DFT results

When BaGa2GeS6 (space group P1) is calculated with r²SCAN (remark: without LO-TO splitting), the highest optical phonon frequency at Γ is 405 cm⁻¹.